PBEsol, with the gap widened to HSE06's predicts that CdSiAsP in I2₁2₁2₁, #24 has an electronic permittivity with the gap widened to HSE06's of 10.3 and a static permittivity with the gap widened to HSE06's of 12.8.

PBEsol, with the gap widened to HSE06's gives Ag₃K₃As₂ in R3̄m, #166 an electronic permittivity with the gap widened to HSE06's of 7.7 and a static permittivity with the gap widened to HSE06's of 13.2.